DFT results

Task: estimate the r2SCAN+rVV10 result for Tl₃Sc₃PaS₈ (R3̄m).
Answer: energy above the convex hull 38 meV per atom, cohesive energy 5.05 eV/atom, calculated density 5.45 g/cm3 and SOC-corrected formation energy -1.605 eV/atom

Task: estimate the r2SCAN+U+rVV10 result for Cs6Mn3Cl14 (P3).
Answer: energy above the convex hull 73 meV per atom and calculated density 3.01 g/cm3

Q: What does r2SCAN+rVV10 give for KCuIF (P3m1)?
A: The energy above the convex hull is 73 meV per atom, the cohesive energy is 3.38 eV/atom, the calculated density is 4.33 g/cm3 and the SOC-corrected formation energy is -1.526 eV/atom.

Task: estimate the DFT-r2SCAN result for LuAgS₂ (I4₁/amd).
Answer: energy above the convex hull 25 meV per atom, cohesive energy 4.76 eV/atom and calculated density 6.84 g/cm3

Task: estimate the DFT-r2SCAN result for BaCu4S3 (Pnma).
Answer: energy above the convex hull 10 meV per atom, cohesive energy 4.10 eV/atom and calculated density 5.54 g/cm3

Q: What does DFT-r2SCAN give for half-Heusler ZrIrAs?
A: The energy above the convex hull is 0.0 meV per atom, the cohesive energy is 6.29 eV/atom, the calculated density is 10.37 g/cm3 and the SOC-corrected formation energy is -1.050 eV/atom.

Q: What does r2SCAN+rVV10 give for Rb₂NbCl₅F (I4mm)?
A: The energy above the convex hull is 7 meV per atom, the cohesive energy is 3.99 eV/atom and the calculated density is 3.18 g/cm3.

Task: estimate the DFT-r2SCAN result for Ba₂Si (dibarium silicide) (Fm3̄m).
Answer: energy above the convex hull 32 meV per atom, cohesive energy 3.33 eV/atom and calculated density 3.94 g/cm3